KMgBS₃ (P2₁3) / r2SCAN, quasi-harmonic to first order, at constant pressure, with the electrons' part, if any / constant-pressure heat capacity C_p at 300 K computed with the r2SCAN functional 129.6 J/(mol K)